Compound  Space group  Functional  Result
Mg2SSe  Cm  GGA-PBEsol  cell volume V 388.1 Å³; number of formula units Z 4
La2GeI2  Pnma, #62  r²SCAN+rVV10  conventional cell volume 672.6 Å³; number of atoms in the cell 20; volume per atom 33.63 Å³
Sr2Pd2Pt2P3  I-4m2, #119  r²SCAN  volume of the unit cell (18 atoms) 340.6 Å³; volume per atom 18.92 Å³
BeSi4O9  C2  HSE  volume of the unit cell (56 atoms) 680.4 Å³